{"compound": "C12H6MnN2O4", "space_group": "#15", "method": "r²SCAN+rVV10 and HSE06", "strongest infrared line wavenumber [1/cm]": 1576, "highest infrared intensity among the vibrational modes [km/mol]": 1543, "infrared intensity sum [km/mol]": 6049, "max. polar LO freq. [1/cm]": 3209}